First-principles data

r2SCAN run on tetragonal Cr3MnRh4 (#139) finished: electric field gradient V_zz at Mn = -0.87 ×10²¹ V/m², asymmetry parameter η of the Mn EFG tensor = 0.00, modulus of the manganese nuclear quadrupole coupling e²Qq/h = 6.98 MHz, highest nuclear quadrupole resonance frequency of manganese = 2.09 MHz, electric field gradient V_zz at Rh = 2.68 ×10²¹ V/m², asymmetry parameter η of the Rh EFG tensor = 0.18
r2SCAN run on Y2NiCuC (P4/mmm) finished: electric field gradient V_zz at Y = -16.9 ×10²¹ V/m², asymmetry parameter η of the Y EFG tensor = 0.12, electric field gradient V_zz at Ni = -5.99 ×10²¹ V/m², asymmetry parameter η of the Ni EFG tensor = 0.00, modulus of the nickel nuclear quadrupole coupling e²Qq/h = 23.5 MHz, highest nuclear quadrupole resonance frequency of nickel = 11.7 MHz
r2SCAN run on tetragonal GdSb2O4I (#123) finished: electric field gradient V_zz at Gd = -9.15 ×10²¹ V/m², asymmetry parameter η of the Gd EFG tensor = 0.00, modulus of the gadolinium nuclear quadrupole coupling e²Qq/h = 281 MHz, highest nuclear quadrupole resonance frequency of gadolinium = 140 MHz, electric field gradient V_zz at Sb = -15.4 ×10²¹ V/m², asymmetry parameter η of the Sb EFG tensor = 0.00
r2SCAN run on LuBiO3 (Pnma) finished: electric field gradient V_zz at Lu = 5.89 ×10²¹ V/m², asymmetry parameter η of the Lu EFG tensor = 0.71, modulus of the lutetium nuclear quadrupole coupling e²Qq/h = 497 MHz, highest nuclear quadrupole resonance frequency of lutetium = 101 MHz, electric field gradient V_zz at Bi = 17.3 ×10²¹ V/m², asymmetry parameter η of the Bi EFG tensor = 0.22
r2SCAN+rVV10 run on Rb3KU2Te6 (C2/m) finished: electric field gradient V_zz at K = 1.29 ×10²¹ V/m², asymmetry parameter η of the K EFG tensor = 0.69, modulus of the potassium nuclear quadrupole coupling e²Qq/h = 1.89 MHz, highest nuclear quadrupole resonance frequency of potassium = 1.02 MHz
r2SCAN run on cubic Fe2Al3Si (#227) finished: electric field gradient V_zz at Fe = 1.00 ×10²¹ V/m², asymmetry parameter η of the Fe EFG tensor = 0.00, electric field gradient V_zz at Al = -2.66 ×10²¹ V/m², asymmetry parameter η of the Al EFG tensor = 0.34, modulus of the aluminum nuclear quadrupole coupling e²Qq/h = 9.41 MHz, highest nuclear quadrupole resonance frequency of aluminum = 2.76 MHz
r2SCAN+rVV10 run on monoclinic K2LaCeTe4 (#10) finished: electric field gradient V_zz at La = 1.81 ×10²¹ V/m², asymmetry parameter η of the La EFG tensor = 0.15, modulus of the lanthanum nuclear quadrupole coupling e²Qq/h = 9.01 MHz, highest nuclear quadrupole resonance frequency of lanthanum = 1.93 MHz
r2SCAN run on monoclinic Li2ZrF6 (#15) finished: electric field gradient V_zz at Li = -0.034 ×10²¹ V/m², asymmetry parameter η of the Li EFG tensor = 0.97, modulus of the lithium nuclear quadrupole coupling e²Qq/h = 0.033 MHz, highest nuclear quadrupole resonance frequency of lithium = 0.019 MHz, electric field gradient V_zz at Zr = -9.14 ×10²¹ V/m², asymmetry parameter η of the Zr EFG tensor = 0.43
r2SCAN+rVV10 run on orthorhombic SnGe2Te3 (#71) finished: electric field gradient V_zz at Sn = -3.08 ×10²¹ V/m², asymmetry parameter η of the Ge EFG tensor = 0.00
r2SCAN+rVV10 run on rhombohedral AgNb4S8 (#160) finished: electric field gradient V_zz at Ag = -11.2 ×10²¹ V/m², asymmetry parameter η of the Ag EFG tensor = 0.00
r2SCAN run on orthorhombic CaYGa (#63) finished: electric field gradient V_zz at Ga = -3.85 ×10²¹ V/m², asymmetry parameter η of the Ga EFG tensor = 0.07, modulus of the gallium nuclear quadrupole coupling e²Qq/h = 15.9 MHz, highest nuclear quadrupole resonance frequency of gallium = 7.97 MHz
r2SCAN run on tetragonal BaCa2Ga2 (#139) finished: electric field gradient V_zz at Ba = 12.6 ×10²¹ V/m², asymmetry parameter η of the Ba EFG tensor = 0.00, modulus of the barium nuclear quadrupole coupling e²Qq/h = 71.8 MHz, highest nuclear quadrupole resonance frequency of barium = 35.9 MHz, electric field gradient V_zz at Ca = -0.21 ×10²¹ V/m², asymmetry parameter η of the Ca EFG tensor = 0.00